Au3AgCu2 (space group P4/mmm) / EAM (force field) / volume of the unit cell (6 atoms) 91.31 Å³ / volume per atom 15.22 Å³